## V3AsN (space group No. 63)
DFT-PBE results
conventional cell volume (Z = 4): 240.0 Å³

## Ni2MgP4 (space group No. 70)
DFT (r2SCAN) results
conventional cell volume (Z = 8): 870.8 Å³

## AuMgO2 (space group No. 2)
DFT (r2SCAN) results
conventional cell volume (8 atoms): 99.68 Å³

## SnIn2Se (space group No. 122)
r²SCAN+rVV10 results
conventional cell volume (Z = 4): 521.0 Å³